According to DFT (LDA), BaTi3S6 [R-3, no. 148] has a magnetic moment of 0.00 μB/formula unit.